First-principles data

compound & symmetry & method & result \\
\hline
cesium potassium gold hydride (Cs$_{3}$KAu$_{2}$H$_{6}$) & P$\bar{3}$m1 & r2SCAN+rVV10 & n-type DOS effective mass 2.2 m_e; N$_{C}$ (300 K) 8e+19 cm⁻³; gap to the next-higher conduction band 0.26 eV; effective mass of holes 0.94 m_e; hole density-of-states effective mass 1.4 m_e; N$_{V}$ (300 K) 4.2e+19 cm⁻³ \\
CuPO$_{3}$ & C2/m & r2SCAN meta-GGA & n-type DOS effective mass 0.80 m_e; N$_{C}$ (300 K) 1.8e+19 cm⁻³; gap to the next-higher conduction band 2.78 eV; effective mass of holes 7.8 m_e; hole density-of-states effective mass 16 m_e; N$_{V}$ (300 K) 1.7e+21 cm⁻³ \\
NaLi3Ni4F12 & Im-3 & r2SCAN+U & n-type DOS effective mass 14 m_e; N$_{C}$ (300 K) 1.3e+21 cm⁻³; gap to the next-higher conduction band in the same spin channel 0.00 eV; effective mass of holes 6.0 m_e; hole density-of-states effective mass 11 m_e; N$_{V}$ (300 K) 9.7e+20 cm⁻³ \\
beta-potassium bismuth disulfide & - & r2SCAN+rVV10 & n-type DOS effective mass 0.44 m_e; N$_{C}$ (300 K) 7.4e+18 cm⁻³; gap to the next-higher conduction band 1.32 eV; effective mass of holes 1.7 m_e; hole density-of-states effective mass 13 m_e; N$_{V}$ (300 K) 1.2e+21 cm⁻³ \\
beta-Zr$_{2}$N$_{2}$S & - & r2SCAN meta-GGA & n-type DOS effective mass 0.75 m_e; N$_{C}$ (300 K) 1.6e+19 cm⁻³; gap to the next-higher conduction band 0.38 eV; effective mass of holes 0.51 m_e; hole density-of-states effective mass 0.50 m_e; N$_{V}$ (300 K) 8.8e+18 cm⁻³ \\
potassium barium copper bromide (KBaCuBr$_{4}$) & P2$_{1}$/m & r2SCAN+rVV10 & n-type DOS effective mass 0.38 m_e; N$_{C}$ (300 K) 5.8e+18 cm⁻³; gap to the next-higher conduction band 0.81 eV; effective mass of holes 3.2 m_e; hole density-of-states effective mass 6.1 m_e; N$_{V}$ (300 K) 3.8e+20 cm⁻³ \\
C$_{15}$H$_{12}$Cl$_{2}$N$_{2}$O$_{3}$ & Cc & r2SCAN+rVV10 & n-type DOS effective mass 3.7 m_e; N$_{C}$ (300 K) 1.8e+20 cm⁻³; gap to the next-higher conduction band 0.00 eV; effective mass of holes 17 m_e; hole density-of-states effective mass 15 m_e; N$_{V}$ (300 K) 1.4e+21 cm⁻³ \\
C$_{16}$H$_{12}$N$_{2}$S$_{4}$ & P$\bar{1}$ & r2SCAN+rVV10 & n-type DOS effective mass 3.1 m_e; N$_{C}$ (300 K) 1.4e+20 cm⁻³; gap to the next-higher conduction band 0.11 eV; effective mass of holes 2.1 m_e; hole density-of-states effective mass 2.9 m_e; N$_{V}$ (300 K) 1.2e+20 cm⁻³ \\